Calculated properties

## Ga1 Zn2 Zr2 (Cmmm)
DFT (r2SCAN) results
heat of formation: -0.45 eV per atom

## NaIrIO6 (P312)
DFT (r2SCAN) results
heat of formation: -0.79 eV per atom

## Cs2Li2HfS4 (C2/m)
DFT (r2SCAN) results
heat of formation: -1.65 eV per atom

## Br1 F1 I1 La1 (R3m)
r2SCAN+rVV10 results
heat of formation: -2.89 eV per atom

## Co5 Mo3 (Cmmm)
hybrid DFT (HSE06) results
heat of formation: 0.61 eV per atom

## Ce3 Ni1 Pb2 Pt2 Sn1 (Amm2)
DFT (r2SCAN) results
heat of formation: -0.88 eV per atom

## B3 Ti7 (P63mc)
DFT (r2SCAN) results
heat of formation: -0.43 eV per atom

## Cu1 Ni1 Se2 (P-1)
DFT (r2SCAN) results
heat of formation: -0.26 eV per atom